Calculated properties

| Compound | Space group | Functional | Unit cell volume (Z = 1) [Å³] |
|---|---|---|---|
| MgRh5 | P-62m | PET-OMat-S (machine-learned potential) | 86.42 |